Simulation summary

| Compound | Symmetry | Method | Remark | Result |
|---|---|---|---|---|
| Ir₅VP | P4/mmm | r²SCAN | - | net moment 0.00 μB/formula unit |
| Y12Cu5Sb | Immm | GGA-PBEsol | - | magnetic moment 0.00 μB/formula unit |
| AlTm₃O₆ | P2₁/c | r²SCAN | 4f moments left out | total magnetic moment 0.00 μB/formula unit |
| Ni₂LaP₂ | I4/mmm | r²SCAN | - | magnetic moment 0.00 μB/formula unit |
| Ga₄Cu₄V₅ | I4/m | GGA-PBE | - | total spin moment 0.00 μB/formula unit |
| AlNdO₃ | R3̄c | HSEsol | other calculations of this phase find no net moment | magnetic moment 3.0 μB per formula unit |
| TaNaCs₂Te₄ | I4̄2m | r2SCAN+rVV10 | - | net magnetisation 0.00 μB per formula unit |
| PbMnMgF6 | P312 | rSCAN | another spin order may be lower | total spin moment 5.00 μB/formula unit |
| ZnGaAlAs2Se | Pmn21 | HSE | - | net magnetic moment 0.00 μB per formula unit |
| BeV₂Ta₃Si₃ | P6₃/mcm | r²SCAN | - | total magnetic moment per formula unit 0.00 μB |
| Sn₃Ir₂Fe | Cmmm | GGA-PBE | another spin order may be lower | magnetic moment 2.32 μB per formula unit |
| NbRhO₄ | I4̄m2 | vdW-DF-cx | - | net moment 0.00 μB/formula unit |
| BaGd2NiO5 | Immm | r2SCAN+U | - | total spin moment 0.00 μB per formula unit |
| OsSrSi₂ | Cmcm | r²SCAN | - | magnetic moment per formula unit 0.00 μB |
| Bi₂O₃ | P3₂21 | r²SCAN | - | net moment 0.00 μB/formula unit |
| VCaRbO₄ | P2₁/m | r²SCAN | - | net moment per formula unit 0.00 μB |
| Fr2CuF5 | P4/mmm | LAK | another spin order may be lower | net magnetisation 2.02 μB per formula unit |
| Pb2MnTeO6 | Fm-3m | HSE12 | not the ground state | net moment 5.0 μB/formula unit |
| ScMg₂SbO₆ | R3 | HSE | - | total magnetic moment per formula unit 0.00 μB |
| Ni5Pd | P-3m1 | RPBE | another spin order may be lower | total magnetic moment 3.50 μB/formula unit |
| IrCeGe | Pnma | r²SCAN | - | net moment 0.86 μB/formula unit |
| Ta₂Sc₃RbTe₂O₁₆ | P2/c | r²SCAN | - | magnetic moment per formula unit 0.00 μB |
| BaCO₃ | P4bm | HSE | - | total spin moment per formula unit 0.00 μB |
| PdCs₃H₃ | P4/mmm | r²SCAN | - | net magnetisation 0.00 μB per formula unit |
| PrPd2Hg4Tl3 | I-4m2 | GGA-PBEsol | 4f moments left out | magnetic moment 0.00 μB per formula unit |
| MnFe3O4 | P-1 | r2SCAN+U | - | magnetic moment per formula unit 1.00 μB |
| Tm3AlS6 | R-3 | r²SCAN | 4f moments left out | total magnetic moment 0.00 μB per formula unit |
| VWCoNiB2 | Pmn21 | r²SCAN | - | net moment per formula unit 0.00 μB |
| TlB₂F₇ | C2 | r2SCAN0 | - | net magnetic moment 0.00 μB per formula unit |
| CrAs | I4₁md | HSE | another spin order may be lower | total magnetic moment per formula unit 3.02 μ_B |
| CsCu3S3 | Pm-3n | r²SCAN | - | total magnetic moment 0.00 μB per formula unit |
| MnLa₂SiO₆ | P4/mmm | GGA-PBEsol | another spin order may be lower | magnetic moment per formula unit 3.33 μB |